DFT results

Formula  Space group  Method  ε∞ (polaron model input)
Ruddlesden-Popper Zr3Ba4S10  I4/mmm  perturbation theory for the dielectric response (r²SCAN)  7.40